Simulation summary

N-type carriers in cubic Ga8As7P (F-43m, #216) was studied in r2SCAN + spin-orbit coupling, where its Seebeck coefficient α for a doping density of 1e+18/cm³ at 300 K equals -158 μV K⁻¹, its Seebeck coefficient α for a doping density of 1e+19/cm³ at 300 K equals -51 μV K⁻¹ and its Seebeck coefficient α for a doping density of 1e+20/cm³ at 300 K equals -87 μV K⁻¹.

Within r2SCAN, Gd2Ni2In (Cmmm) is found to have an elastic tensor component C44 of 42.1 GPa, an elastic tensor component C55 of 45.6 GPa and an elastic tensor component C66 of 55.2 GPa.

Within r2SCAN+rVV10, triclinic C16H14N2O2S (P-1, #2) is found to have an average C Bader charge of 0.24 e, an average H Bader charge of 0.07 e, an average O Bader charge of -1.20 e, an average N Bader charge of -1.29 e and an average S Bader charge of 0.18 e.

Er3Cu4Si4 (Immm) was studied in r2SCAN, where its CIELAB lightness L* equals 74, its CIELAB a* (+ red, − green) equals 3, its CIELAB yellow-blue coordinate b* equals 0.00 and its CIELAB chroma C* equals 3.